First-principles data

Task: estimate the r²SCAN+U+rVV10 result for NaMn3Br8 [C2/m].
Answer: unit-cell volume (Z = 2) 647.5 Å³

Q: What does DFT-LDA give for HfTiSe₄ [Cmmm]?
A: The unit-cell volume is 279.1 Å³ and the number of formula units Z is 2.

Q: What does AM05 give for HfCu [Pm3̄m]?
A: The conventional cell volume (2 atoms) is 32.33 Å³.

Task: estimate the r²SCAN+U result for Cu₂CoB₂O₆ [P2₁/c].
Answer: cell volume (44 atoms) 437.8 Å³